When Ca2RhPt3Ga4 (P-4m2) is calculated with DFT (r2SCAN), the R(450 nm) is 56 %, the R(550 nm) is 63 %, the R(633 nm) is 65 % and the R(650 nm) is 65 %.

We ran DFT (r2SCAN) on Ca5Ag4Ga (P4/mmm) (remark: metallic, and in good metals electrons carry most of the heat) and found that its B/G is 2.08, its longitudinal wave velocity is 3.78 km s⁻¹, its transverse sound velocity is 2.05 km s⁻¹, its average sound velocity is 2.29 km s⁻¹, its TD is 233 K and its theoretical minimum κL is 0.51 W/m·K.

When Sr2Cu(HSeO3)2(SeO3)2 (P-1) (at 300 K) is calculated with DFT (r2SCAN), the phononic part of the thermal conductivity is 2.0 W/m·K, the κL (isotopically pure) is 2.0 W/m·K, the lattice thermal conductivity at a crystallite size of 100 nm is 1.5 W/m·K, the phonon thermal diffusivity Dph is 0.94 mm²/s and the constant-volume volumetric heat capacity ρc_v is 2.10 MJ/(m³ K).

When RbBePuSe3 (P21/m) is calculated with hybrid DFT (HSE06), the computed minimum vertical gap between the valence and conduction bands is 2.11 eV.

We ran r2SCAN shifted to the HSE06 gap on Rb3Li2AuF9 (P-3m1) and found that its long-wavelength refractive index is 1.62, its electronic dielectric constant is 2.61, its n(589 nm) is 1.79, its Δn(λ → ∞) is 0.027, its birefringence Δn at 589 nm is 0.316 and its direct absorption onset at α = 1 μm⁻¹ is 2.09 eV.

We ran DFT (r2SCAN) on Ca2PdAu3Zn4 (P-4m2) and found that its computed Eg^SOC is 0.00 eV.

When BaZnGe (P63/mmc) is calculated with DFT (r2SCAN), the Eliashberg coupling constant λ is 0.19, the partial λ of the lowest three phonon branches relative to λ_tot is 26 %, the superconducting critical temperature Tc is 0.00 K, the superconducting Tc from anisotropic theory is 0.00 K, the γ (with electron-phonon mass enhancement) is 1.4 mJ/(K² mol of formula units) and the spin-summed density of states at the Fermi energy is 0.17 per eV per atom.

We ran hybrid DFT (HSE06) on CmPt2 (Fd-3m) (uniaxial strain ∥ [111]: -1%) and found that its net spin moment is 2.4 μ_B/atom.

We ran r2SCAN+rVV10 on amorphous Zr28Hf27La23Ti22 oxide (remark: a learned potential made the glass) and found that its mass density is 6.49 g/cm3.

We ran GW (G₀W₀@r2SCAN) on MnBO3 (C2/c) and found that its computed minimum vertical gap between the valence and conduction bands is 1.65 eV, its computed Eg^SOC is 1.57 eV, its absolute energy difference between the majority- and minority-spin VBMs is 1.99 eV, its CBM splitting between the two spin channels is 1.67 eV, its QP renormalization factor Z_VBM is 0.69 and its Z_CBM is 0.66.

When PdTe2(0001) on an Y2O3(110) substrate is calculated with r2SCAN+rVV10 (remark: this method failed a lab check: work of separation), the ideal work of separation is 0.550 J m-2.

We ran DFT (r2SCAN) on Ti4CO (I41md) and found that its plasma energy ħω_p is 2.7 eV, its r.m.s. band velocity at the Fermi level is 0.31 ×10⁶ m/s, its logarithmic average phonon frequency ω_log is 32 meV, its root-mean-square phonon energy ħω_2 weighted by electron–phonon coupling is 40 meV, its λ⟨(ħω)²⟩ is 430 meV² and its phonon energy at which the cumulative electron-phonon coupling λ(ω) reaches half its total is 30 meV.